Simulation summary

Rb3K2InI6 (space group C2/m) by r²SCAN+rVV10 => m_h* along b 3.0 m_0, effective hole mass along a direction tilted 3° from the c axis 5.4 m_0, m* of holes at 3° from the normal to (100) 18 m_0
Ag3Mg2F7 (space group I4/mmm), at p = 16 GPa by CHGNet 0.3.0 (machine-learned potential) => atomic volume 11 Å^3/atom